DFT results

[PBEsol] ordered In0.8Al0.2N (Imm2), -1.2% uniaxial strain along [010]: lowest q = 0 optical phonon frequency ν_opt (minus sign if imaginary) = 74.95 cm⁻¹
[PBEsol] AlCu2Ir (I4/mmm): lowest q = 0 optical phonon frequency ν_opt (minus sign if imaginary) = 142.1 cm⁻¹
[PBEsol] CdLiRbS2 (I-4m2): lowest q = 0 optical phonon frequency ν_opt (minus sign if imaginary) = 52.37 cm⁻¹, direction-averaged optical dielectric constant = 4.619, lattice thermal conductivity (κ_xx + κ_yy + κ_zz)/3 at 300 K = 1.207 W m⁻¹ K⁻¹, κ_lat ⊥ c at 300 K = 1.467 W m⁻¹ K⁻¹, lattice thermal conductivity parallel to c (300 K) = 0.688 W m⁻¹ K⁻¹, lattice thermal conductivity (κ_xx + κ_yy + κ_zz)/3 at 300 K with one isotope per element = 1.217 W m⁻¹ K⁻¹
[r2SCAN] Zn3Mg3S4Se2 (P3m1): lowest q = 0 optical phonon frequency ν_opt (minus sign if imaginary) = 34.73 cm⁻¹, lattice thermal conductivity (κ_xx + κ_yy + κ_zz)/3 at 300 K = 11.71 W m⁻¹ K⁻¹, κ_lat ⊥ c at 300 K = 14.52 W m⁻¹ K⁻¹, lattice thermal conductivity (κ_xx + κ_yy + κ_zz)/3 at 300 K with one isotope per element = 12.25 W m⁻¹ K⁻¹
[PBEsol] AlCdCuTe3 (Cm): lowest q = 0 optical phonon frequency ν_opt (minus sign if imaginary) = 39.86 cm⁻¹
[PET-OMat-S (machine-learned potential)] Cs3NbSeTe3 (R3m): lowest q = 0 optical phonon frequency ν_opt (minus sign if imaginary) = 24.14 cm⁻¹
[PBEsol] RuV5 (Cmmm): lowest q = 0 optical phonon frequency ν_opt (minus sign if imaginary) = 155.6 cm⁻¹, electron-phonon coupling strength λ = 0.506, average distance an electron travels between collisions at 300 K = 5.471 nm
[PBEsol] RuSn2 (I4/mcm), +2% biaxial strain in the (110) plane, other dimensions held: lowest q = 0 optical phonon frequency ν_opt (minus sign if imaginary) = 70.07 cm⁻¹
[PET-OMat-S (machine-learned potential)] Ru2HfSi2 (I4/mmm): lowest q = 0 optical phonon frequency ν_opt (minus sign if imaginary) = 76.16 cm⁻¹
[MEAM (force field)] A15 Fe, +1.2% biaxial strain in the (001) plane: lowest q = 0 optical phonon frequency ν_opt (minus sign if imaginary) = 125.6 cm⁻¹
[HSE06] hexagonal MoP, +0.8% uniaxial strain along [1-100]: lowest q = 0 optical phonon frequency ν_opt (minus sign if imaginary) = 416.7 cm⁻¹
[r2SCAN] TiSe2 (Fd-3m): lowest q = 0 optical phonon frequency ν_opt (minus sign if imaginary) = 35.66 cm⁻¹
[MACE-MPA-0 (machine-learned potential)] Zn4MoTi (P4/mmm) (remark: doubtful: it relaxed to a cell whose proportions differ from the given one's by over 8%): lowest q = 0 optical phonon frequency ν_opt (minus sign if imaginary) = 86.62 cm⁻¹
[PBEsol] ordered Cd0.75Zn0.25Se (I-42m): lowest q = 0 optical phonon frequency ν_opt (minus sign if imaginary) = 44.64 cm⁻¹
[MACE-MPA-0 (machine-learned potential)] NbTa2C3 (Immm): lowest q = 0 optical phonon frequency ν_opt (minus sign if imaginary) = 102.4 cm⁻¹
[PBEsol] Zr3ScC (Pm-3m): lowest q = 0 optical phonon frequency ν_opt (minus sign if imaginary) = 136.8 cm⁻¹
[HSE06] Ti6N (Cmmm): lowest q = 0 optical phonon frequency ν_opt (minus sign if imaginary) = 108.8 cm⁻¹
[PBEsol] EuFCl (P4/nmm): lowest q = 0 optical phonon frequency ν_opt (minus sign if imaginary) = 78.54 cm⁻¹
[MACE-MPA-0 (machine-learned potential)] Al2CTe (P-4m2) (remark: doubtful: it relaxed to a cell whose proportions differ from the given one's by over 8%): lowest q = 0 optical phonon frequency ν_opt (minus sign if imaginary) = 104.4 cm⁻¹
[PET-OMat-S (machine-learned potential)] In2AgTi2Zr (I4/mmm): lowest q = 0 optical phonon frequency ν_opt (minus sign if imaginary) = 70.29 cm⁻¹
[SevenNet-0 (machine-learned potential)] HgNb3 (Pm-3n): lowest q = 0 optical phonon frequency ν_opt (minus sign if imaginary) = 83.50 cm⁻¹
[MACE-MPA-0 (machine-learned potential)] In3BN2P2 (P-4m2): lowest q = 0 optical phonon frequency ν_opt (minus sign if imaginary) = 61.00 cm⁻¹
[r2SCAN] Ag2Au2SnPbO4 (C2), +1% biaxial strain in the (001) plane: lowest q = 0 optical phonon frequency ν_opt (minus sign if imaginary) = 26.01 cm⁻¹
[PBEsol] MgCd3O4 (P-43m), +1.5% uniaxial strain along [110], other dimensions held: lowest q = 0 optical phonon frequency ν_opt (minus sign if imaginary) = 78.24 cm⁻¹
[PBEsol] AuRb2I (Cmcm): lowest q = 0 optical phonon frequency ν_opt (minus sign if imaginary) = 17.13 cm⁻¹
[PET-OMat-S (machine-learned potential)] LiNa2PSe4 (I-4): lowest q = 0 optical phonon frequency ν_opt (minus sign if imaginary) = 39.97 cm⁻¹
[SevenNet-0 (machine-learned potential)] AlAgMoTi (Pmmm) (remark: doubtful: it relaxed to a cell whose proportions differ from the given one's by over 8%): lowest q = 0 optical phonon frequency ν_opt (minus sign if imaginary) = 65.59 cm⁻¹
[r²SCAN+D3(BJ)] Sn3GeS2Se6 (P3m1), +1.2% uniaxial strain along [1-100]: lowest q = 0 optical phonon frequency ν_opt (minus sign if imaginary) = 15.68 cm⁻¹
[SevenNet-l3i5 (machine-learned potential)] CdSc2 (P63/mmc): lowest q = 0 optical phonon frequency ν_opt (minus sign if imaginary) = 50.85 cm⁻¹
[HSE06] TiW2SiC4 (P3m1), +1% biaxial strain in the (0001) plane: lowest q = 0 optical phonon frequency ν_opt (minus sign if imaginary) = 55.24 cm⁻¹
[r2SCAN] SnBe2GeP4 (I-4), -1% biaxial strain in the (001) plane: lowest q = 0 optical phonon frequency ν_opt (minus sign if imaginary) = 121.0 cm⁻¹
[rev-vdW-DF2] B1 PbSe, +1% biaxial strain in the (110) plane: lowest q = 0 optical phonon frequency ν_opt (minus sign if imaginary) = 31.51 cm⁻¹